Simulation summary

Within r2SCAN meta-GGA, Pr$_{2}$CuScO$_{6}$ in P2$_{1}$/c, No. 14 (remark: 4f moments left out) is found to have a total spin moment per formula unit of 0.00 μB. Within r2SCAN meta-GGA, Na$_{2}$Cu$_{2}$Si$_{4}$O$_{11}$ in P$\bar{1}$, No. 2 is found to have a total spin moment per formula unit of 0.00 μB. Within r2SCAN meta-GGA, VNiP$_{2}$ in Pnma, No. 62 is found to have a total spin moment per formula unit of 0.00 μB. TaO2F in Imma was studied in r2SCAN+rVV10, where its total spin moment per formula unit equals 0.00 μB. MnCl$_{2}$ in P2/m, No. 10 was studied in GGA-PBE, where its total spin moment per formula unit equals 1.67 μB. Within optB88-vdW, InSnBi2 in P-4m2 is found to have a total spin moment per formula unit of 0.00 μB. Within GGA-PBEsol, Zn$_{2}$Gd in Fd$\bar{3}$m, No. 227 is found to have a total spin moment per formula unit of 0.00 μB. Within GGA-PBEsol, Ti$_{3}$CrN$_{4}$ in Pm$\bar{3}$m, No. 221 is found to have a total spin moment per formula unit of 2.33 μB.